- Si, hydrogen-platinum pair (H_{i}–Pt_{Si}): HSE06 hybrid DFT (remark: shallow levels aren't counted) maximum stable charge 1 e, lowest stable charge state -1 e
- Ge, vacancy-tin pair (V_{Ge}–Sn_{Ge}): HSE06 hybrid DFT (remark: shallow levels aren't counted) maximum stable charge -1 e, lowest stable charge state -2 e
- diamond (C), germanium-germanium pair (Ge_{C}–Ge_{C}): HSE06 hybrid DFT (remark: shallow levels aren't counted) maximum stable charge 1 e, lowest stable charge state 0 e
- AlN, yttrium-carbon pair (Y_{Al}–C_{N}): HSE06 hybrid DFT (remark: C_N–Y_Al(+4) may not be converged; shallow levels aren't counted) maximum stable charge 4 e
- monoclinic Ga2O3, vacancy-aluminum pair (V_{O}–Al_{Ga}): HSE06 hybrid DFT (remark: Al_Ga–v_O(+2) has rearranged away from the named sites; shallow levels aren't counted) maximum stable charge 2 e
- 4H-SiC, germanium-fluorine pair (Ge_{Si}–F_{C}): HSE06 hybrid DFT (remark: shallow levels aren't counted) maximum stable charge 3 e, lowest stable charge state -1 e
- cubic Y2O3, zirconium-hafnium pair (Zr_{Y}–Hf_{Y}): HSE06 hybrid DFT (remark: shallow levels aren't counted) maximum stable charge 2 e, lowest stable charge state -1 e
- GaAs, lithium-nitrogen pair (Li_{i}–N_{As}): HSE06 hybrid DFT (remark: shallow levels aren't counted) maximum stable charge 1 e
- β-Si3N4 in P6_3/m, magnesium-aluminum pair (Mg_{Si}–Al_{Si}): HSE06 hybrid DFT (remark: the host may rearrange around Al_Si–Mg_Si(+1); shallow levels aren't counted) maximum stable charge 1 e
- CdTe, interstitial hydrogen atom (H_{i}): HSE06 hybrid DFT (remark: shallow levels aren't counted) maximum stable charge 1 e, lowest stable charge state -1 e
- monoclinic HfO2 in P21/c, Ti on Hf's site next to a vacancy of O: HSE06 hybrid DFT (remark: shallow levels aren't counted) maximum stable charge 2 e, lowest stable charge state -2 e
- hexagonal La2O3, strontium-aluminum pair (Sr_{La}–Al_{La}): HSE06 hybrid DFT (remark: the host may rearrange around Al_La–Sr_La(+1); shallow levels aren't counted) maximum stable charge 1 e
- bixbyite In2O3, hafnium-carbon pair (Hf_{In}–C_{O}): HSE06 hybrid DFT (remark: C_O–Hf_In(+7) may not be converged; shallow levels aren't counted) maximum stable charge 7 e
- zinc blende Si0.5Ge0.5 in F-43m, hydrogen-vacancy pair (H_{i}–V_{Si}), an ordered alloy: HSE06 hybrid DFT (remark: shallow levels aren't counted) maximum stable charge 1 e, lowest stable charge state -3 e
- GaP, vacancy-silicon pair (V_{P}–Si_{Ga}): HSE06 hybrid DFT (remark: Si_Ga–v_P can rearrange into a lower defect; shallow levels aren't counted) maximum stable charge 2 e, lowest stable charge state -1 e